Calculated properties

We ran r²SCAN on K5Mo4O14F (C2/c) and found that its conduction-band effective mass is 12.00 m_0.